{"compound": "Y3AgAu2Cu3In3", "space_group": "Imm2", "method": "PET-MAD-S 1.6 (machine-learned potential)", "unit cell volume (24 atoms) [Å³]": 473.5}
{"compound": "Lu2AsI2", "space_group": "R-3m", "method": "optB86b-vdW", "unit cell volume (hexagonal axes, Z = 3) [Å³]": 443.1, "volume per atom [Å³]": 29.54}